r2SCAN+U predicts that orthorhombic ZnCoSnO4 (Imma, No. 74) has a rms displacement at 298 K (Zn, a) of 0.078 Å, a rms displacement at 298 K (Zn, b) of 0.074 Å, a rms displacement at 298 K (Zn, c) of 0.075 Å, a rms displacement at 298 K (Co, a) of 0.073 Å, a rms displacement at 298 K (Co, b) of 0.070 Å and a rms displacement at 298 K (Co, c) of 0.070 Å.

r²SCAN predicts that hexagonal ZrTe (P-6m2, No. 187) has a rms displacement at 298 K (Zr, c) of 0.061 Å, a rms displacement at 298 K (Zr, perpendicular to c) of 0.072 Å, a rms displacement at 298 K (Te, c) of 0.064 Å and a rms displacement at 298 K (Te, perpendicular to c) of 0.069 Å.